Simulation summary

Task: estimate the r2SCAN result for KNa2NpO4 in Fmmm.
Answer: E(VB) − E(VB−1) in the spin channel of the valence-band maximum 0.13 eV

Q: What does r2SCAN+U give for orthorhombic Na2MnCl4 (sodium manganese chloride) in #55?
A: The E(VB) − E(VB−1) in the spin channel of the valence-band maximum is 0.00 eV.